Simulation summary

monoclinic Na2Ga2GeO6 (space group C2/m), Ge_Ga defect | r2SCAN with HSE06 band edges (remark: further charges may be stable) | unpaired electrons (charge +1): 0.00 | unpaired electrons (charge 0): 1
orthorhombic AgPS (space group Pnma), Br_S defect | r2SCAN with HSE06 band edges | unpaired electrons (charge +1): 0.00 | unpaired electrons (charge 0): 1 | unpaired electrons (charge -1): 0.00
MgCd2Se2S (space group Cmc21), N on Se's site | r2SCAN+rVV10 with HSE06 band edges (remark: further charges may be stable) | unpaired electrons (charge 0): 1 | unpaired electrons (charge -1): 0.00
trigonal BaSb2O6 (space group P-31m), Co_Sb defect | r2SCAN with HSE06 band edges (remark: further charges may be stable) | unpaired electrons (charge +1): 3 | unpaired electrons (charge 0): 2 | unpaired electrons (charge -1): 1 | unpaired electrons (charge -2): 0.00